Simulation summary

At the r2SCAN meta-GGA level, Sn6ThCe (No. 123) shows a distance between the nearest cerium and tin atoms of 3.34 Å, a NN Sn–Sn separation of 3.34 Å and a distance between the nearest thorium and tin atoms of 3.35 Å.

At the HSE06 hybrid DFT level, the complex formed by C on a lattice site and Cr at an interstitial site (C_Si–Cr_i) in elemental silicon shows an association energy (positive if bound) for p-type limit, E_F = E_v of -0.21 eV, an association energy (positive if bound) for E_F = E_v + E_g/2 of -0.21 eV, an association energy (positive if bound) for n-type limit, E_F = E_c of 0.33 eV and an association energy (positive if bound) for neutral defects of 0.32 eV.

According to r2SCAN meta-GGA, CaIr2Zn3 (Cmcm) has an average Ca Bader charge of 1.42 e, an average Ir Bader charge of -1.11 e and an average Zn Bader charge of 0.26 e.

At the HISS level, a sheet of In3Ga3STe5 (Cm) (1 layer) shows an electron band mass of 0.30 mₑ.

At the r2SCAN+rVV10 level, ordered BaSe0.25S0.75 (No. 65) shows a specific heat c_v at 298 K of 0.266 kJ/(kg K).

At the HSE06 hybrid DFT level, MnCaTlCl5 (No. 15) shows a calculated min. direct gap of 5.39 eV and a bandgap calculated with spin–orbit coupling (SOC) of 5.09 eV.

At the r2SCAN+rVV10 level, Mo2C(101) on a BaH2(001) substrate (remark: this method failed a lab check: work of separation) shows a work of interfacial separation of 2.06 J/m^2.

According to r2SCAN + SOC, mobile electrons in Al2BaP2 (No. 14) (remark: The undoped crystal's own electrons and holes change the coefficient by 10 μV/K or more up to 10¹⁸ per cm³ at 900 K, and the second set's often at heavier doping and lower temperature too. Those values hang on the gap, and on giving electrons and holes the same relaxation time. r2SCAN usually makes a gap too narrow. HSE06 gives these bands a gap of 1.56 eV) has a Seebeck coefficient S at T = 900 K and doping concentration 1e+18 cm⁻³ of -704 uV/K, a Seebeck coefficient S at T = 900 K and doping concentration 1e+19 cm⁻³ of -525 uV/K, a Seebeck coefficient S at T = 900 K and doping concentration 1e+20 cm⁻³ of -329 uV/K and a Seebeck coefficient S at T = 900 K and doping concentration 1e+21 cm⁻³ of -148 uV/K.